First-principles data

We ran PBEsol, harmonic on tetragonal TcLi4O5 in I4/m, tetragonal and found that its top-to-bottom frequency ratio of the lowest-lying gap in the PBEsol phonon spectrum (1 when there is no gap) is 1.07, its zero-point vibrational energy calculated with PBEsol is 71.0 meV atom⁻¹ and its phonon entropy at 298 K calculated with the PBEsol functional is 157 J/(mol K).